Computed values

* La3Rh8Pt (space group R-3m): DFT-r2SCAN small-sphere absorption in water over the 400–700 nm range 13 μm²/μm³, small-sphere absorption in water over the 700–1350 nm range 3.2 μm²/μm³
* monoclinic La4RhIr2 (space group C2/m): DFT-r2SCAN small-sphere absorption in water over the 400–700 nm range 13 μm²/μm³, small-sphere absorption in water over the 700–1350 nm range 6.4 μm²/μm³
* tetragonal AgCu2SiSe4 (space group I-42m): DFT-r2SCAN small-sphere absorption in water over the 400–700 nm range 3.2 μm²/μm³, small-sphere absorption in water over the 700–1350 nm range 16 μm²/μm³
* tetragonal Ta2Rh2Au (space group P4/mbm): DFT-r2SCAN small-sphere absorption in water over the 400–700 nm range 11 μm²/μm³, small-sphere absorption in water over the 700–1350 nm range 5.1 μm²/μm³
* tetragonal Sr2Au2In (space group P4/mbm): DFT-r2SCAN small-sphere absorption in water over the 400–700 nm range 29 μm²/μm³, small-sphere absorption in water over the 700–1350 nm range 8.4 μm²/μm³
* tetragonal PaNiRh2 (space group P4/mmm): DFT-r2SCAN small-sphere absorption in water over the 400–700 nm range 6.6 μm²/μm³, small-sphere absorption in water over the 700–1350 nm range 4.8 μm²/μm³
* orthorhombic Ni5Cu6Zn (space group Cmmm): DFT-r2SCAN small-sphere absorption in water over the 400–700 nm range 19 μm²/μm³, small-sphere absorption in water over the 700–1350 nm range 4.2 μm²/μm³
* orthorhombic BaPt2Ga5 (space group Immm): DFT-r2SCAN small-sphere absorption in water over the 400–700 nm range 19 μm²/μm³, small-sphere absorption in water over the 700–1350 nm range 4.1 μm²/μm³
* hexagonal ordered Ni3Sn0.5Ge0.5 (space group P-6m2): DFT-r2SCAN small-sphere absorption in water over the 400–700 nm range 23 μm²/μm³, small-sphere absorption in water over the 700–1350 nm range 4.2 μm²/μm³
* SrNi2Ga2 (space group I4/mmm): DFT-r2SCAN small-sphere absorption in water over the 400–700 nm range 27 μm²/μm³, small-sphere absorption in water over the 700–1350 nm range 7.1 μm²/μm³
* tetragonal Mg2Rh4Zn2B (space group I4/mmm): DFT-r2SCAN small-sphere absorption in water over the 400–700 nm range 20 μm²/μm³, small-sphere absorption in water over the 700–1350 nm range 5.6 μm²/μm³
* YVFe2 (space group P4/mmm): DFT-r2SCAN small-sphere absorption in water over the 400–700 nm range 16 μm²/μm³, small-sphere absorption in water over the 700–1350 nm range 4.7 μm²/μm³
* rhombohedral SrRh6Ga12 (space group R-3m): DFT-r2SCAN small-sphere absorption in water over the 400–700 nm range 16 μm²/μm³, small-sphere absorption in water over the 700–1350 nm range 6.0 μm²/μm³
* Zr2PdZn2 (space group C2/m): DFT-r2SCAN small-sphere absorption in water over the 400–700 nm range 17 μm²/μm³, small-sphere absorption in water over the 700–1350 nm range 4.9 μm²/μm³
* orthorhombic CuPS (space group Pnma): DFT-r2SCAN small-sphere absorption in water over the 400–700 nm range 5.9 μm²/μm³, small-sphere absorption in water over the 700–1350 nm range 1.7 μm²/μm³
* L10 FeNi (space group P4/mmm): DFT-r2SCAN small-sphere absorption in water over the 400–700 nm range 14 μm²/μm³, small-sphere absorption in water over the 700–1350 nm range 5.7 μm²/μm³